crystal & symmetry & system & functional & result & expt. \\
\hline
Hf5Mn4Co & P4/mmm, #123 & lattice fixed to that of Ti5Mn4Co & PBEsol+DMFT & Sommerfeld coefficient 21.52 mJ/(mol K²) & - \\
Li4Al3Ge3O12Br sodalite & - & - & r²SCAN & entropy of lattice vibrations at 50 K 30 J/(mol K); entropy of lattice vibrations at 100 K 99 J/(mol K); entropy of lattice vibrations at 200 K 258 J/(mol K); entropy of lattice vibrations at 298 K 400 J/(mol K); entropy of lattice vibrations at 600 K 724 J/(mol K); entropy of lattice vibrations at 1000 K 998 J/(mol K) & - \\
PtSn2Nb2S10 & P-3m1, #164 & under 4 GPa & PBEsol+DMFT & Sommerfeld coefficient 14.25 mJ/(mol K²) & - \\
FeSb2F8 & P-1, #2 & - & r²SCAN+U+rVV10 & molar heat capacity at constant volume at 50 K 62 J/(mol K); molar heat capacity at constant volume at 100 K 133 J/(mol K); molar heat capacity at constant volume at 200 K 209 J/(mol K); molar heat capacity at constant volume at 298 K 239 J/(mol K); molar heat capacity at constant volume at 600 K 264 J/(mol K); molar heat capacity at constant volume at 1000 K 271 J/(mol K) & - \\
CaRh6SiSb3 & P-6m2 & - & r²SCAN & formation energy relative to the convex hull 0.0 meV atom⁻¹; cohesive energy of the solid 4.99 eV/atom; electronic DOS g(EF) 0.38 per eV per atom; γ_band 9.8 mJ/(mol K²); theoretical density 9.30 g/cm3; formation energy E_f calculated with spin–orbit coupling (SOC) -0.707 eV/atom & - \\
Hf3VN & Pm-3m, #221 & - & PBEsol+DMFT & Sommerfeld coefficient 14.590 mJ/(mol K²) & - \\
ErPd3S4 & Pm-3n, #223 & - & r²SCAN & formation energy relative to the convex hull 18 meV atom⁻¹; electronic DOS g(EF) 0.42 per eV per atom; γ_band 7.92 mJ/(mol K²); theoretical density 6.94 g/cm3 & - \\
Cu2HgSiTe3Se & Cm, #8 & - & r²SCAN+rVV10 & molar heat capacity at constant volume at 50 K 85.6 J/(mol K); molar heat capacity at constant volume at 100 K 142.4 J/(mol K); molar heat capacity at constant volume at 200 K 178.4 J/(mol K); molar heat capacity at constant volume at 298 K 189.6 J/(mol K); molar heat capacity at constant volume at 600 K 196.8 J/(mol K); molar heat capacity at constant volume at 1000 K 198.4 J/(mol K) & - \\
Ta4Pd & I4/m & - & PBEsol+DMFT & Sommerfeld coefficient 11.230 mJ/(mol K²) & - \\
Ta2Fe & I4/mmm, #139 & - & r²SCAN & formation energy relative to the convex hull 24 meV atom⁻¹; cohesive energy of the solid 6.90 eV/atom; electronic DOS g(EF) 0.39 per eV per atom; γ_band 2.76 mJ/(mol K²); theoretical density 14.67 g/cm3; formation energy E_f calculated with spin–orbit coupling (SOC) -0.055 eV/atom & - \\
BaPbTc2O8 & C2/m, #12 & - & r²SCAN & formation energy relative to the convex hull 93 meV atom⁻¹; cohesive energy of the solid 5.15 eV/atom; electronic DOS g(EF) 0.34 per eV per atom; γ_band 9.7 mJ/(mol K²); theoretical density 5.68 g/cm3; formation energy E_f calculated with spin–orbit coupling (SOC) -1.779 eV/atom & - \\
La3IrPd & P-1, #2 & - & r²SCAN & formation energy relative to the convex hull 56 meV atom⁻¹; cohesive energy of the solid 5.30 eV/atom; electronic DOS g(EF) 0.90 per eV per atom; γ_band 10.55 mJ/(mol K²); theoretical density 8.10 g/cm3; formation energy E_f calculated with spin–orbit coupling (SOC) -0.680 eV/atom & - \\
Eu2MgTaO6 & P21/c, #14 & - & r²SCAN & formation energy relative to the convex hull 0.0 meV atom⁻¹; cohesive energy of the solid 6.42 eV/atom; electronic DOS g(EF) 1.02 per eV per atom; γ_band 24.0 mJ/(mol K²); theoretical density 8.13 g/cm3; formation energy E_f calculated with spin–orbit coupling (SOC) -3.316 eV/atom & - \\
NiNbAl2 & P4/mmm, #123 & - & r²SCAN & softest optical mode frequency at q = 0 (negative if unstable) 142.2 cm-1; average linear CTE at 300 K 9.890 ppm/°C; heat-capacity-weighted average of the mode Grüneisen parameters at 300 K 1.812; constant-pressure heat capacity at 300 K 92.08 J/(mol K); S_298.15 106.52 J/(mol K) & - \\
Al3NiPt4 & I4/mmm, #139 & - & PBEsol+DMFT & Sommerfeld coefficient 13.728 mJ/(mol K²) & - \\
Na2CeInS4 & P2/m, #10 & - & r²SCAN & formation energy relative to the convex hull 46 meV atom⁻¹; cohesive energy of the solid 4.10 eV/atom; electronic DOS g(EF) 0.25 per eV per atom; γ_band 4.72 mJ/(mol K²); theoretical density 3.88 g/cm3 & - \\
Hf4TaN4 & I4/m, #87 & - & r²SCAN & formation energy relative to the convex hull 74 meV atom⁻¹; cohesive energy of the solid 7.47 eV/atom; electronic DOS g(EF) 0.27 per eV per atom; γ_band 5.76 mJ/(mol K²); theoretical density 14.04 g/cm3; formation energy E_f calculated with spin–orbit coupling (SOC) -1.628 eV/atom & - \\
Y2Ta4Co3C3 & C2/c, #15 & - & r²SCAN & formation energy relative to the convex hull 57 meV atom⁻¹; cohesive energy of the solid 6.85 eV/atom; electronic DOS g(EF) 0.42 per eV per atom; γ_band 11.8 mJ/(mol K²); theoretical density 10.63 g/cm3; formation energy E_f calculated with spin–orbit coupling (SOC) -0.432 eV/atom & - \\
Ti4GaC3 & P63/mmc & - & r²SCAN & formation energy relative to the convex hull 0.0 meV atom⁻¹; cohesive energy of the solid 6.49 eV/atom; electronic DOS g(EF) 0.22 per eV per atom; γ_band 4.16 mJ/(mol K²); theoretical density 5.18 g/cm3 & - \\
ZnMnTi2O6 & R3 & - & r²SCAN+U & molar heat capacity at constant volume at 50 K 21 J/(mol K); molar heat capacity at constant volume at 100 K 71 J/(mol K); molar heat capacity at constant volume at 200 K 150 J/(mol K); molar heat capacity at constant volume at 298 K 191 J/(mol K); molar heat capacity at constant volume at 600 K 232 J/(mol K); molar heat capacity at constant volume at 1000 K 243 J/(mol K) & - \\
CaTiO3 & P21/c, #14 & - & r²SCAN & molar heat capacity at constant volume at 50 K 11.0 J/(mol K); molar heat capacity at constant volume at 100 K 36.5 J/(mol K); molar heat capacity at constant volume at 200 K 74.5 J/(mol K); molar heat capacity at constant volume at 298 K 94.5 J/(mol K); molar heat capacity at constant volume at 600 K 115.0 J/(mol K); molar heat capacity at constant volume at 1000 K 121.0 J/(mol K) & CaTiO3 (Pnma): heat capacity 97.69 J/(mol K) (298 K) \\
MgAu4Zn5 & C2/m & - & r²SCAN & formation energy relative to the convex hull 29 meV atom⁻¹; cohesive energy of the solid 2.54 eV/atom; electronic DOS g(EF) 0.23 per eV per atom; γ_band 5.5 mJ/(mol K²); theoretical density 11.85 g/cm3; formation energy E_f calculated with spin–orbit coupling (SOC) -0.271 eV/atom & - \\
Y5Sb4 & P63/mcm, #193 & - & r²SCAN+rVV10 & formation energy relative to the convex hull 117 meV atom⁻¹; cohesive energy of the solid 4.82 eV/atom; electronic DOS g(EF) 0.72 per eV per atom; γ_band 15.21 mJ/(mol K²); theoretical density 6.43 g/cm3; formation energy E_f calculated with spin–orbit coupling (SOC) -1.160 eV/atom & - \\
Ti3MoAl & Cmcm, #63 & - & r²SCAN & formation energy relative to the convex hull 24 meV atom⁻¹; cohesive energy of the solid 4.92 eV/atom; electronic DOS g(EF) 0.96 per eV per atom; γ_band 11.25 mJ/(mol K²); theoretical density 5.48 g/cm3 & - \\